* Sr₃(AsO₄)₂ (strontium orthoarsenate) in R3̄m, No. 166: r2SCAN, of the electrons alone, at long wavelengths index of refraction 1.776, birefringence magnitude 0.017